r2SCAN meta-GGA run on BaCoN3 (barium cobalt nitride) [C2/m], at 300 K finished: constant-volume heat capacity = 1.68 MJ/(m³ K)
r2SCAN meta-GGA run on amorphous Hf78Zr22 oxide (remark: a learned potential made the glass) finished: static dielectric constant = 20.879
r²SCAN+SOC run on YRhTeO6 [P-31c], electrons (remark: The electrons are so heavy that they may hop rather than move in bands, which the calculation assumes) finished: Seebeck coefficient (1e+18 cm⁻³ doping, 300 K) = -776 uV/K, Seebeck coefficient (1e+19 cm⁻³ doping, 300 K) = -578 uV/K, Seebeck coefficient (1e+20 cm⁻³ doping, 300 K) = -379 uV/K, Seebeck coefficient (1e+21 cm⁻³ doping, 300 K) = -178 uV/K
r²SCAN+rVV10 run on P3112 V6C5(0001) on Pbcn CaB2O4(101) (remark: this method failed a lab check: work of separation) finished: separation work = 0.98 J m-2
MGGAC run on Hg3CdH4Br4 [P1] finished: average electron effective mass = 0.58 mₑ
HSE06 hybrid DFT run on Bi2Co2O7 (bismuth cobalt oxide) [Fd-3m] finished: calculated band-gap energy = 0.26 eV
r²SCAN+SOC run on CoAsS [Pmn21] finished: energy separation of the spin-split valence bands = 14 meV, spin splitting of the conduction band = 0.00 meV
r²SCAN+rVV10 run on In2AlPAs2 [Pm] finished: calculated band-gap energy = 0.90 eV
HSE06 hybrid DFT run on wurtzite ZnO [P63mc], Mg on Zn's site next to S on O's site finished: complex binding energy ((Mg_{Zn}–S_{O})^{0} from Mg_{Zn}^{0} + S_{O}^{0}, isolated defects minus complex) = -0.31 eV
GGA-PBEsol run on Mg2Be2ZnTe5 [R3m], at 1 GPa finished: atomic volume = 22.0 Å³ per atom
r2SCAN meta-GGA run on Fr2NbSeCl5 [I4mm], +3% uniaxial strain along [001], other dimensions held finished: mean nearest-neighbour (NN) spacing = 2.724 Å, minimum distance from Nb to its nearest neighbors = 2.335 Å, largest Nb–ligand distance in the first coordination shell = 2.604 Å
r²SCAN+rVV10 run on K3CeY3Te8 (potassium cerium yttrium telluride) [R-3m] finished: electric field gradient Vzz at K = -0.85 ×10²¹ V/m², EFG asymmetry (K) = 0.26, K quadrupolar coupling magnitude = 1.24 MHz, highest nuclear quadrupole resonance frequency of potassium = 0.625 MHz, electric field gradient Vzz at Y = 0.20 ×10²¹ V/m², EFG asymmetry (Y) = 0.26
r²SCAN+U run on Ag3FeV2O8 [C2/c], (001) surface, ending in half a plane of Ag over O finished: avg. surface energy γs = 0.54 J m-2, isotropic part of the mean tensile surface stress = 0.8 N/m
r²SCAN+rVV10 run on Au3Ge2Bi2 [C2/m] finished: mean Bader basin volume V_Bader of Au = 23.9 Å3, mean Bader basin volume V_Bader of Ge = 18.1 Å3, mean Bader basin volume V_Bader of Bi = 31.0 Å3
HSE06 hybrid DFT run on Al2O3 (aluminum oxide), diffusion of Al-site Ga via Al vacancies, θ-phase, q = -3 (remark: r2SCAN's value in the smaller cell, where this and the later corrections are taken, differs from the larger cell's by 0.20 eV; this method missed its lab check) finished: barrier height for migration in the [0 1 0] direction = 2.67 eV
r²SCAN+rVV10 run on Mg2Ca4Sb2S3 [P-3m1] finished: atomic volume = 25.3 Å³ per atom
r2SCAN meta-GGA run on Sc2W2C3 [C2/m] finished: 3d-projected local density of states at the Fermi level per eV per scandium atom = 0.28, 5d-projected local density of states at the Fermi level per eV per tungsten atom = 0.47, 2p-projected local density of states at the Fermi level per eV per carbon atom = 0.12
r2SCAN meta-GGA run on intermetallic Ba3Sn13 [Amm2] finished: nearest-neighbour spacing d(Sn–Sn) = 3.01 Å, Ba–Sn nearest-neighbor distance = 3.63 Å
HSE06+D3 run on Sc2CI2 [R-3m], started as C2/m finished: calculated minimum direct energy gap = 1.925 eV, relative energy vs. the P-3m1 polymorph = -0.07 meV per atom
r2SCAN meta-GGA run on La8Ge5As [I-4] finished: electric field gradient Vzz at As = 5.94 ×10²¹ V/m², EFG asymmetry (As) = 0.00, As quadrupolar coupling magnitude = 44.7 MHz, highest nuclear quadrupole resonance frequency of arsenic = 22.3 MHz
r²SCAN+rVV10 run on AlSiSe3 [P-31m] finished: average electron effective mass = 0.19 mₑ
r2SCAN meta-GGA run on intermetallic CaMg2AgAu4 [R-3m] finished: hyperbolic bandwidth = 0.00 eV, average interband ε₂ between 800 and 2500 nm = 40
r2SCAN meta-GGA run on Sc3MgN (scandium magnesium nitride) [Pm-3m] finished: ρ_calc = 3.13 g/cm^3, E_compound − E_competing phases = -4 meV per atom, cohesive energy of the solid = 4.62 eV per atom, DOS at EF = 0.77 per eV per atom
sX-LDA run on SrRbCl2Br (100) surface [P4/mbm], 7.6 Å film finished: calculated band-gap energy = 5.31 eV
r2SCAN meta-GGA run on BaAl4S7 (barium aluminum sulfide) [Pmn21] finished: DOS effective mass md* of the conduction band = 0.68 mₑ, Nc at room temperature = 1.4e+19 cm^-3, E_CB2 − E_CB1 = 0.39 eV, mh = 2.1 mₑ, hole density-of-states effective mass = 3.4 mₑ, 300 K effective density of valence-band states NV = 1.5e+20 cm^-3
r²SCAN+U run on 4H-MnBaO2 finished: Ba 5p orbital occupancy per atom = 5.9, DOS-weighted average of E − E_VBM over occupied Ba 5p states = -12.03 eV, Mn 3d orbital occupancy per atom = 5.2, DOS-weighted average of E − E_VBM over occupied Mn 3d states = -2.88 eV, O 2p orbital occupancy per atom = 5.3, DOS-weighted average of E − E_VBM over occupied O 2p states = -2.90 eV
MACE-MPA-0+D3(BJ) (machine-learned potential) run on ZnGe2O5 [P-1] finished: Hill-averaged shear modulus GH = 52.35 GPa, Young's modulus E in the Hill approximation = 132.3 GPa, ν (Hill average) = 0.264, isotropic aggregate VP = 5.386 km/s, isotropic aggregate VS = 3.051 km/s, Debye temperature (elastic) = 458.0 K
r2SCAN meta-GGA run on Sr2Ni2Sn2N (strontium nickel tin nitride) [C2/m] finished: 4d-projected local density of states at the Fermi level per eV per strontium atom = 0.31, 3d-projected local density of states at the Fermi level per eV per nickel atom = 0.55, 5s-projected local density of states at the Fermi level per eV per tin atom = 0.042, 5p-projected local density of states at the Fermi level per eV per tin atom = 0.44, 2p-projected local density of states at the Fermi level per eV per nitrogen atom = 0.36
r2SCAN meta-GGA run on Rb2PtClF3 [Amm2] finished: DOS effective mass md* of the conduction band = 2.6 mₑ, Nc at room temperature = 1e+20 cm^-3, E_CB2 − E_CB1 = 2.31 eV, mh = 1.5 mₑ, hole density-of-states effective mass = 8.6 mₑ, 300 K effective density of valence-band states NV = 6.3e+20 cm^-3
r2SCAN meta-GGA run on KS2AtO8 [C2/m] finished: O 2p orbital occupancy per atom = 4.8, DOS-weighted average of E − E_VBM over occupied O 2p states = -3.17 eV
r²SCAN+rVV10 with HSE06 band edges run on P4/nmm BaHfN2 (001)/Pnnm ruthenium diphosphide (101) heterointerface finished: valence band discontinuity ΔEv (positive if higher in BaHfN2) = 0.17 eV, conduction band discontinuity ΔEc (positive if higher in BaHfN2) = 1.26 eV
r2SCAN meta-GGA run on intermetallic Ga12Al6Sn [R-3m] finished: E_f = 0.09 eV per atom